Calculated properties

When Li4BiCoO6 in C2 is calculated with r2SCAN+U, the volume is 9.4 Å³ per atom. When MnAuAl intermetallic in P4/mmm, tetragonal is calculated with DFT (r2SCAN), the electrons per atom (filled shells, Mn 3d) is 5.7, the band centre from the Fermi level (filled shells, Mn 3d) is -3.05 eV, the electrons per atom (filled shells, Au 5d) is 9.6, the band centre from the Fermi level (filled shells, Au 5d) is -5.66 eV, the electrons per atom (filled shells, Al 3p) is 2.5 and the band centre from the Fermi level (filled shells, Al 3p) is -4.43 eV. We ran r2SCAN+U on Zn2MnTeO6 in C2/c, monoclinic (temp. 600 K) and found that its frequency below which heat is carried in 100 nm grains (50%) is 62 cm-1 and its frequency below which heat is carried in 100 nm grains (90%) is 163 cm-1. When manganese chloride (MnCl2) in P2_1, monoclinic (in the unit cell of CrCl2) is calculated with hybrid DFT (HSE06), the theoretical band gap is 4.77 eV. When ordered CsScTe0.5Se1.5 in P3m1, trigonal is calculated with r2SCAN+rVV10, the energy above hull is 12 meV/atom, the cohesive energy is 4.33 eV/atom, the density is 4.95 g/cm³ and the formation energy with spin-orbit coupling is -1.757 eV/atom. We ran r2SCAN+rVV10 on a-SiC0.37 (ρ = 2.199 g/cm³) (remark: a learned potential made the glass) and found that its pressure is -5.5 GPa. When lanthanum magnesium zinc germanide (La2Mg3Zn3Ge3) in P-62m, hexagonal is calculated with DFT (r2SCAN), the interband ε2 (3 eV) is 21 and the interband ε2 (5 eV) is 7.8. When Ba6N3H2Cl in P-3m1, trigonal is calculated with r2SCAN+rVV10, the energy above hull is 14 meV/atom, the cohesive energy is 3.84 eV/atom and the density is 5.05 g/cm³. We ran HSE06 + spin-orbit coupling on Ca2ZnSbN in P4/mmm, tetragonal and found that its undoped conductivity over relaxation time (300 K) is 49 ×10¹⁸ per Ω m s, its undoped conductivity over relaxation time (600 K) is 50 ×10¹⁸ per Ω m s and its undoped conductivity over relaxation time (900 K) is 53 ×10¹⁸ per Ω m s. We ran r2SCAN + spin-orbit coupling on holes in Cd4ZnS5 in R3m and found that its Seebeck coefficient at 300 K (doping 1e+18 per cm³) is 551 μV/K, its Seebeck coefficient at 300 K (doping 1e+19 per cm³) is 355 μV/K, its Seebeck coefficient at 300 K (doping 1e+20 per cm³) is 174 μV/K and its Seebeck coefficient at 300 K (doping 1e+21 per cm³) is 69 μV/K. When lithium tantalum oxide (LiTaO2) in P6_3/mmc, hexagonal is calculated with GW (G0W0@r2SCAN), the theoretical least direct gap is 2.84 eV, the quasiparticle weight at valence top is 0.78, the quasiparticle weight at conduction bottom is 0.78, the theoretical band gap with spin-orbit coupling is 2.62 eV and the theoretical least direct gap with spin-orbit coupling is 2.62 eV. We ran r2SCAN+U on nickel chromium oxide (NiCr3O6) in R3, rhombohedral and found that its mean Bader charge (Ni) is 1.35 e, its mean Bader charge (Cr) is 1.94 e and its mean Bader charge (O) is -1.19 e. When a-Ta19.4Nb5.3Zr3.2La1.5O70.5 is calculated with r2SCAN+rVV10 (remark: a learned potential made the glass), the electronic dielectric constant is 4.36 and the static dielectric constant is 20.3. We ran r2SCAN+U on NiPtGeO6 in P-31c, trigonal and found that its shear modulus is 81.1 GPa, its Young's modulus is 209 GPa, its Poisson ratio is 0.29, its density is 7.60 g/cm³, its hydrostatic bulk modulus is 152 GPa and its universal anisotropy index is 0.54. We ran DFT (PBEsol) on Cl substituting for O (5-fold site) in Sr2PbO4-type Cd2SnO4 (on 1 of 16 sublattice sites) and found that its substitution energy is 2.16 eV. We ran DFT (PBEsol) on titanium copper boride (Ti2CuB2) in Cmmm, orthorhombic and found that its lowest optical phonon at the zone centre (negative if imaginary) is 191.9 cm⁻¹, its electron-phonon coupling constant λ is 0.254 and its electrons' mean free path at 300 K is 10.32 nm.